Computed values

## Sc₂Ga₂Al₃ (C2/m)
r2SCAN results
average atomic basin volume of scandium from Bader analysis: 12.1 Å^3
average atomic basin volume of gallium from Bader analysis: 24.9 Å^3
average atomic basin volume of aluminum from Bader analysis: 16.9 Å^3

## GeTeSe (P1)
r2SCAN+rVV10 results
average atomic basin volume of germanium from Bader analysis: 18.1 Å^3
average atomic basin volume of tellurium from Bader analysis: 38.5 Å^3
average atomic basin volume of selenium from Bader analysis: 33.4 Å^3

## La₃Zn₄Sn₂ (C2/m)
r2SCAN results
average atomic basin volume of lanthanum from Bader analysis: 24.4 Å^3
average atomic basin volume of zinc from Bader analysis: 21.8 Å^3
average atomic basin volume of tin from Bader analysis: 34.0 Å^3

## Sr2LaSe3 (C2/m)
r2SCAN+rVV10 results
average atomic basin volume of strontium from Bader analysis: 19.4 Å^3
average atomic basin volume of lanthanum from Bader analysis: 23.6 Å^3
average atomic basin volume of selenium from Bader analysis: 37.9 Å^3

## Ta5Ru6Ge (Immm)
r2SCAN results
average atomic basin volume of tantalum from Bader analysis: 13.3 Å^3
average atomic basin volume of ruthenium from Bader analysis: 17.4 Å^3
average atomic basin volume of germanium from Bader analysis: 13.3 Å^3

## CoRh4Ge2 (R-3m)
r2SCAN results
average atomic basin volume of cobalt from Bader analysis: 9.6 Å^3
average atomic basin volume of rhodium from Bader analysis: 16.4 Å^3
average atomic basin volume of germanium from Bader analysis: 12.2 Å^3

## C₁₅H₁₂N₂OS (P1̄)
r2SCAN+rVV10 results
average atomic basin volume of carbon from Bader analysis: 10.1 Å^3
average atomic basin volume of hydrogen from Bader analysis: 6.0 Å^3
average atomic basin volume of oxygen from Bader analysis: 16.8 Å^3
average atomic basin volume of nitrogen from Bader analysis: 11.7 Å^3
average atomic basin volume of sulfur from Bader analysis: 29.4 Å^3

## Rb5KH6 (C2/m)
r2SCAN+rVV10 results
average atomic basin volume of rubidium from Bader analysis: 31.6 Å^3
average atomic basin volume of potassium from Bader analysis: 24.8 Å^3
average atomic basin volume of hydrogen from Bader analysis: 20.8 Å^3